Computed values

crystal  space group  theory  remark  result
MnCoSn2O6  R3  rigid-ion Morse (force field)  not the ground state  unit cell volume (hexagonal axes) 351.0 Å³; number of atoms in the cell 30; volume per atom 11.70 Å³
Ru2NiSr3O9  P-3c1, trigonal  HSE06  -  unit cell volume 360.6 Å³; number of atoms in the cell 30
Pt4Zr3Sb4  Cm, monoclinic  r2SCAN  -  unit cell volume (22 atoms) 509.5 Å³
Ni3Ca3Sr4  P6_3mc, hexagonal  PBE  -  unit cell volume (Z = 2) 636.8 Å³
Re4CrSi3  I4/mcm  PBEsol  -  unit cell volume (Z = 4) 417.0 Å³
K3Ag2VCl9  P-3m1  r2SCAN+U+rVV10  -  unit cell volume (15 atoms) 381.6 Å³; volume per atom 25.44 Å³
Be2Re3Si4  Fddd, orthorhombic  PBE  -  unit cell volume (72 atoms) 888.5 Å³
ZnCd2SeTe2  Cmc2_1, orthorhombic  PBEsol  -  unit cell volume (24 atoms) 714.4 Å³
In2Te2S  Imm2, orthorhombic  HSE06  -  unit cell volume 345.4 Å³; number of atoms in the cell 10
InGaAlBAs3N  P1  PBEsol  -  unit cell volume (Z = 1) 143.4 Å³
Fe2LiB2  I4/mmm, tetragonal  LDA  -  unit cell volume (Z = 2) 90.36 Å³; volume per atom 9.036 Å³
La2IBr5  Cm, monoclinic  r2SCAN+D3(BJ)  -  unit cell volume 526.0 Å³; number of formula units Z 2; volume per atom 32.87 Å³
CoTa4W5  P4/mmm, tetragonal  PBEsol  -  unit cell volume (10 atoms) 158.8 Å³
ZnSr2NAs  P2_1/m, monoclinic  PET-OMAD-S (machine-learned potential)  -  unit cell volume (Z = 2) 220.4 Å³
CaGe4O4  I41/amd  HSE06  -  unit cell volume 840.8 Å³; number of atoms in the cell 36
orthorhombic zinc germanium dinitride  Pna2_1, orthorhombic  r2SCAN  -  unit cell volume (Z = 4) 182.4 Å³; volume per atom 11.40 Å³
Ir2Zr2La  I4/mmm, tetragonal  PBEsol  -  unit cell volume (10 atoms) 222.2 Å³
ordered Cd0.8Zn0.2O  R3m, rhombohedral  HSEsol  -  unit cell volume (hexagonal axes, 30 atoms) 447.3 Å³; volume per atom 14.91 Å³
Be3Zn2Te5  C2, monoclinic  r2SCAN  -  unit cell volume 497.0 Å³; number of atoms in the cell 20
PdAl2O4 (palladium aluminate)  P-1, triclinic  r2SCAN  -  unit cell volume 72.10 Å³; number of formula units Z 1; volume per atom 10.30 Å³
CsCl-type caesium hydride  -  r2SCAN  -  unit cell volume (Z = 1) 55.65 Å³; volume per atom 27.83 Å³
MgCu2SiO4  C2/m, monoclinic  PBEsol+D3(BJ)  -  unit cell volume (Z = 2) 159.2 Å³; volume per atom 9.950 Å³
MnPdNi6  P4/mmm  PBEsol  -  unit cell volume (8 atoms) 89.24 Å³; volume per atom 11.15 Å³
C6H3ClN2O5  P2_1, monoclinic  r2SCAN+rVV10  -  unit cell volume (34 atoms) 380.5 Å³; volume per atom 11.19 Å³
Ni (nickel)  -  optB88-vdW  -  unit cell volume (4 atoms) 43.31 Å³; volume per atom 10.83 Å³
TiLiRbF6  P312, trigonal  r2SCAN  -  unit cell volume (Z = 1) 142.9 Å³; volume per atom 15.88 Å³
Mg3Cu2In  P4/mmm  PET-MAD-S 1.6 (machine-learned potential)  -  unit cell volume (Z = 1) 105.2 Å³
zinc-blende InP  F-43m  vdW-DF2  -  unit cell volume 227.8 Å³; number of atoms in the cell 8; volume per atom 28.48 Å³
SnZnPb2S4  Pmm2, orthorhombic  PBEsol  -  unit cell volume 183.8 Å³; number of atoms in the cell 8
LiCrO2 (lithium chromite)  C2/m, monoclinic  MACE-MPA-0 (machine-learned potential)  doubtful  unit cell volume (8 atoms) 74.04 Å³
Al6IrCo5Ta4  Fmm2, orthorhombic  PET-OMat-S (machine-learned potential)  -  unit cell volume (Z = 4) 906.0 Å³; volume per atom 14.16 Å³
Ti3VMo  C2/m  r2SCAN  -  unit cell volume 322.0 Å³; number of formula units Z 4